DFT results

orthorhombic CrTlO3 (Pnma, no. 62) by hybrid DFT (HSE06) → computed least direct gap 1.69 eV, computed band gap with spin-orbit coupling 1.41 eV
rhombohedral AcIn2CsBr6 (R3, no. 146) by hybrid DFT (HSE06) → computed least direct gap 4.06 eV, computed band gap with spin-orbit coupling 3.79 eV, computed least direct gap with spin-orbit coupling 3.96 eV